First-principles data

TlTaS₃ (space group Pnma) was studied in PBE+D3, where its formation enthalpy equals -0.83 eV atom⁻¹.
Ca2Sb (space group I4/mmm) (at 600 K) was studied in r2SCAN+rVV10, where its phononic part of the thermal conductivity equals 1.9 W/m·K, its isotopically pure lattice thermal conductivity equals 1.9 W/m·K, its lattice thermal conductivity at a grain size of 100 nm equals 1.5 W/m·K, its lattice thermal diffusivity (D_lat) equals 1.4 mm²/s, its C_V equals 1.32 MJ/(m³ K) and its heat-capacity-weighted anharmonic phonon linewidth as a percentage of frequency equals 3.8.
Within r2SCAN+SOC, CsCd(SCN)₃ (space group P2₁/c) is found to have a spin-orbit-induced spin splitting in the valence band of 0.00 meV, a spin-splitting coefficient α_VB of 0.00 eV Å, a conduction band spin-splitting energy of 0.00 meV and a spin-splitting strength α in the conduction band of 0.00 eV Å.
A Tb_{Zn} center in Zn₂Si₂SbAs₃ (space group C2) was studied in r2SCAN with HSE06 band edges, where its 300 K emission peak width (FWHM) for capture of a VBM hole by the 0 charge state equals 0.30 eV.
Cu2Al2TeS3 (space group C2) was studied in hybrid DFT (HSE06), where its theoretical minimum direct energy gap equals 2.38 eV and its theoretical electronic band gap E_g with SOC included equals 2.35 eV.
Within r2SCAN+rVV10, LuSeCl (space group Pmmn) is found to have a theoretical minimum direct energy gap of 2.58 eV.
Y₂AlGe (space group Amm2) was studied in DFT (r2SCAN), where its Y 4d PDOS per atom integrated over occupied states equals 2.0, its normalized first moment of the occupied Y 4d projected density of states about E_F equals -1.70 eV, its Al 3p PDOS per atom integrated over occupied states equals 2.3, its normalized first moment of the occupied Al 3p projected density of states about E_F equals -2.19 eV, its Ge 4s PDOS per atom integrated over occupied states equals 1.3 and its normalized first moment of the occupied Ge 4s projected density of states about E_F equals -8.76 eV.
Within Meep, on PBEsol, HfTiAl (space group P6₃/mmc) (gap: HSE06, wavelength: 365, period: 100, width: 30, height: 150) is found to have a polarization extinction ratio (PER) of the wire grid at 365 nm of 33.2 dB and a pass-axis transmittance of the wire grid at 365 nm of 66 %.